Simulation summary

compound; symmetry; functional; magnetic moment per formula unit [μB]
MoAlB4 (molybdenum aluminum boride); No. 191; r²SCAN; 0.00